Simulation summary

Within DFT-r2SCAN, tetragonal Ba2Pd4CuGa3 intermetallic in #115 is found to have a quadrupole coupling size (Cu) of 9.01 MHz and a highest NQR line (Cu) of 4.50 MHz.
P-type carriers in lithium niobite (LiNbO2) was studied in HSE06 + spin-orbit coupling, where its Seebeck coefficient at 900 K (doping 1e+18 per cm³) equals 611 μV/K, its Seebeck coefficient at 900 K (doping 1e+19 per cm³) equals 414 μV/K, its Seebeck coefficient at 900 K (doping 1e+20 per cm³) equals 224 μV/K and its Seebeck coefficient at 900 K (doping 1e+21 per cm³) equals 91 μV/K.
Within r²SCAN+rVV10, tetragonal In2AlAs3 (indium aluminum arsenide) in #119 is found to have a mean phonon frequency (In) of 124 cm-1, a mean phonon frequency (Al) of 286 cm-1 and a mean phonon frequency (As) of 175 cm-1.
CsRb2Au3Sb2 in R-3m was studied in DFT-PBEsol, where its lowest optical phonon at the zone centre (negative if imaginary) equals 23.96 cm⁻¹.
monoclinic Li2ThSnSe4 (lithium thorium tin selenide) in #10 was studied in rVV10, where its volume equals 25.5 Å³ per atom.
Within DFT-PBEsol, a neutral Ga interstitial in Y2Pt3PdGa2 in P3m1 (32-atom cell) is found to have a density of states within about 0.4 eV of the Fermi level of 0.451 states/eV per atom.
Within DFT-r2SCAN, tetragonal SrRuOsP2 (strontium ruthenium osmium phosphide) in #119 is found to have a reflectance (450 nm) of 40 %, a reflectance (550 nm) of 37 %, a reflectance (633 nm) of 44 % and a reflectance (650 nm) of 45 %.
tetragonal Y2MgAu4Al3 intermetallic in #115 was studied in DFT-r2SCAN, where its shear modulus equals 30.2 GPa, its Young's modulus equals 82.3 GPa, its Poisson ratio equals 0.36, its density equals 8.90 g/cm³, its hydrostatic bulk modulus equals 101 GPa and its universal anisotropy index equals 0.10.
Within DFT-r2SCAN, rhombohedral ScNb3(PO4)6 in #146 is found to have a largest longitudinal e of 0.09 C/m², a largest longitudinal d of 1.9 pC/N, a largest shear d of 2.6 pC/N, a size of hydrostatic d of 0.1 pC/N, a largest longitudinal g of 20.1 mV m/N and a largest thickness coupling k2 of 0.1 %.
tetragonal CsKIn2Pb2 intermetallic in #99 (+2.25% shear strain between [100] and [001]) was studied in DFT-PBEsol, where its lowest optical phonon at the zone centre (negative if imaginary) equals 29.07 cm⁻¹.
tetragonal Hf4CoRh3 intermetallic in #139 was studied in DFT-r2SCAN, where its nearest neighbours (Hf–Rh) equals 2.78 Å and its nearest neighbours (Hf–Co) equals 2.79 Å.
Within DFT-r2SCAN, tetragonal BaCa4Mg5 intermetallic in #123 is found to have a volume of 33.2 Å³ per atom.
Li4Ni3SnO8 in C2/m was studied in r²SCAN+U shifted to the HSE06 gap, where its theoretical onset above band gap equals 0.29 eV, its onset of direct absorption at 10 per μm equals 2.39 eV, its direct absorption at 589 nm equals 2.1 per μm and its efficiency of an ideal solar cell 0.5 μm thick by direct absorption equals 18.5 %.
Zr3GeO8 in I-42m was studied in DFT-r2SCAN, where its formation energy equals -3.27 eV per atom.
rhombohedral Sc2MnVO6 (scandium manganese vanadium oxide) in #146 was studied in DFT-PBEsol, where its net magnetic moment equals 0.60 μB per atom.
Within r²SCAN shifted to the HSE06 gap + spin-orbit coupling, YBiBr6 in C2 is found to have an onset of direct absorption at 1 per μm of 3.30 eV, a theoretical onset above band gap of 0.07 eV, an onset of direct absorption at 10 per μm of 3.34 eV, a direct absorption at 589 nm of 0.00 per μm and an efficiency of an ideal solar cell 0.5 μm thick by direct absorption of 2.2 %.
Within DFT-r2SCAN, monoclinic Hf2Zr3 intermetallic in #15 is found to have a formation energy of 0.01 eV per atom.
orthorhombic Ce4OS4Cl2 in #36 was studied in DFT-r2SCAN, where its volume equals 23.6 Å³ per atom.
N vacancy in InGa3N4 in P3m1 (site 1b at 1/3 2/3 0.92, in equilibrium with the phases into which the crystal would decompose) was studied in r²SCAN with HSE06 band edges (remark: further charges may be stable), where its formation energy with Fermi level at valence band top (charge +2) equals -0.35 eV, its formation energy with Fermi level at valence band top (charge +1) equals -1.11 eV and its formation energy with Fermi level at valence band top (charge 0) equals 0.73 eV.
tetragonal Pt6Cu2In intermetallic in #136 was studied in DFT-r2SCAN, where its resistivity times mean free path along worst axis equals 16.8 ×10⁻¹⁶ Ω m².
hexagonal SrIr3Si2 (strontium iridium silicide) in #191 was studied in DFT-r2SCAN, where its width of hyperbolic range equals 0.00 eV and its mean interband ε2 from 800 to 2500 nm equals 23.
CoMnCrO4 in Imma was studied in r²SCAN+U, where its hole mass (along a) equals 6.9 m_e, its hole mass (along c) equals 14 m_e and its hole mass (along b) equals 14 m_e.
Within r²SCAN + spin-orbit coupling, tetragonal RbIF8 in #129 is found to have a valence spin splitting of 0.00 meV, a valence spin splitting coefficient α of 0.00 eV Å, a conduction spin splitting of 0.00 meV and a conduction spin splitting coefficient α of 0.00 eV Å.
Within r²SCAN+U, K2Ni(NO3)4 in Cc is found to have a mean Bader basin volume (K) of 20.2 Å³, a mean Bader basin volume (Ni) of 9.2 Å³, a mean Bader basin volume (N) of 5.6 Å³ and a mean Bader basin volume (O) of 15.1 Å³.